Simulation summary

r2SCAN run on PbFCl-type HoSF, 300 K finished: lattice component of thermal conductivity (κl) = 5.1 W/m-K, isotopically pure lattice thermal conductivity = 5.1 W/m-K, κL at 100 nm grain size = 3.6 W/m-K, thermal diffusivity α (lattice only) = 2.2 mm²/s, volumetric heat capacity at constant volume = 2.35 MJ/(m³ K), Cv-weighted anharmonic phonon linewidth as % of frequency = 2.5
PBEsol+DMFT run on B2 nickel titanium (Pm3̄m) finished: largest lasting magnetic moment of any d shell in the paramagnetic regime = 0.211 μB, highest instantaneous on-site magnetic moment of the d electrons = 1.651 μB, effective mass enhancement = 1.307
HSE06@PBE run on InAl3N4 (Pm), +3% biaxial strain in the (001) plane, other dimensions held finished: theoretical smallest valence-to-conduction band gap at the same k-point = 3.034 eV
HSE06 with spin–orbit coupling run on hexagonal KAs₄O₆I (P6/mmm), electrons in the conduction band finished: max. power factor/τ (Seebeck magnitude ≥ 100 μV/K, T = 300 K) = 9.6 ×10¹⁰ W/(m K² s)